Calculations on HgSnS2 (P-6m2) with rev-vdW-DF2 yield a volume of the unit cell of 243.9 Å³ and a number of atoms in the cell of 8.
Calculations on Sr3Ga2SnGe (Imm2) with PET-OMAD-S (machine-learned potential) yield a volume of the conventional unit cell (14 atoms) of 397.1 Å³.
Calculations on K₂NbCl₂Br₄ (C2/m) with SevenNet-0 (machine-learned potential) yield a unit cell volume of 594.0 Å³, a number of formula units Z of 2 and a volume per atom of 33.00 Å³.
With revTPSS, we obtain for TiMg (P4/nmm) a volume of the conventional unit cell of 76.74 Å³ and a number of atoms in the cell of 4.
With r²SCAN+rVV10, we obtain for K₂Sc₂HfTe₆ (C2/m) a cell volume (22 atoms) of 745.4 Å³ and a volume per atom of 33.88 Å³.
With LDA, we obtain for anatase (TiO₂) a unit cell volume (Z = 4) of 132.8 Å³.
Calculations on Sr₃AgSn₂ (Pnma) with r²SCAN yield a volume of the unit cell of 825.8 Å³ and a number of atoms in the cell of 24.
With r²SCAN+D3(BJ)-ATM, we obtain for Sc₃Al₃P₂O₆ (C2/m) a unit cell volume (Z = 2) of 353.4 Å³ and a volume per atom of 12.62 Å³.
Calculations on Hf₂Pd (I4/mmm) with r²SCAN yield a unit cell volume of 115.6 Å³ and a number of formula units Z of 2.
Calculations on Rb₂CsNbO₄ (Ama2) with PBEsol yield a cell volume of 793.7 Å³ and a number of atoms in the cell of 32.
Calculations on ZnIn₂Te₄ (I4̄) with BEEF-vdW yield a unit cell volume (14 atoms) of 503.0 Å³.
With PBEsol, we obtain for BaNi₃Ga₂ (P1̄) a unit cell volume (Z = 2) of 213.6 Å³.
Calculations on InN with SevenNet-0+D3(BJ) (machine-learned potential) yield a unit-cell volume (4 atoms) of 62.88 Å³.
Calculations on MgHg₂SeTe₂ (P3m1) with PET-OMAD-S+D3(BJ) (machine-learned potential) yield a cell volume V (6 atoms) of 185.3 Å³.
Calculations on VNbCN (P3m1) with PET-OMat-S (machine-learned potential) yield a unit cell volume (Z = 1) of 40.82 Å³.
With SevenNet-l3i5 (machine-learned potential), we obtain for Pb₂ZrSnO₆ (Cm) a cell volume V (Z = 2) of 297.4 Å³.
Calculations on MnP2 (Pnnm) with r²SCAN+rVV10 yield a conventional cell volume of 80.64 Å³ and a number of formula units Z of 2.
With r²SCAN+rVV10, we obtain for CdSnSb2 (P3m1) a cell volume (Z = 1) of 138.5 Å³.
Calculations on CsRbLiInH₆ (P3m1) with PBEsol yield a unit cell volume of 163.4 Å³ and a number of atoms in the cell of 10.
Calculations on ZrTiMoC (P6̄m2) with LDA yield a cell volume of 113.9 Å³ and a number of formula units Z of 2.
Calculations on Ac3SbSe3 (Cc) with r²SCAN+rVV10 yield a cell volume of 869.4 Å³, a number of formula units Z of 4 and a volume per atom of 31.05 Å³.
With MACE-MPA-0 (machine-learned potential), we obtain for Au3Al (Immm) (remark: doubtful: it relaxed to a cell whose proportions differ from the given one's by over 8%) a unit cell volume (8 atoms) of 138.2 Å³.
Calculations on Sr₃NbN₃ (Cmcm) with vdW-DF2 yield a cell volume V of 594.2 Å³, a number of formula units Z of 4 and a volume per atom of 21.22 Å³.
Calculations on Ge₂SSe (P4/nmm) with PBEsol yield a unit-cell volume of 162.0 Å³, a number of formula units Z of 2 and a volume per atom of 20.24 Å³.
With PBEsol, we obtain for ZnSiN₂ (R3̄m) a unit cell volume (hexagonal axes) of 102.7 Å³ and a number of formula units Z of 3.
Calculations on YAlO₃ (R3̄c) with r²SCAN yield a conventional cell volume (hexagonal axes) of 302.6 Å³ and a number of formula units Z of 6.
Calculations on BaSb₂B₂O₇ (R32) with PET-OMAD-S (machine-learned potential) yield a cell volume V (hexagonal axes, Z = 3) of 493.5 Å³ and a volume per atom of 13.71 Å³.
Calculations on SrB6 (Pm-3m) with r²SCAN yield a cell volume V (Z = 1) of 73.50 Å³.
Calculations on Sr2AuAl (R3m) with WC yield a unit cell volume (hexagonal axes, 12 atoms) of 401.5 Å³.
Calculations on Rb₃I₂Cl (P3̄m1) with r²SCAN+rVV10 yield a conventional cell volume of 261.8 Å³ and a number of atoms in the cell of 6.
Calculations on BeCd3S4 (P-43m) with r²SCAN+D3(BJ)-ATM yield a unit-cell volume (Z = 1) of 175.0 Å³.
With r²SCAN, we obtain for MgLaPt₄Al₂ (R3̄m) a unit cell volume (hexagonal axes) of 429.0 Å³ and a number of atoms in the cell of 24.